Computed values

crystal; space group; method; result
monoclinic NpSi; P2₁/m; hybrid DFT (HSE06); magnetic moment 0.00 μB/formula unit
NH4(Cl2)Cl; P4/nmm; optB86b-vdW; total spin moment 0.00 μB/formula unit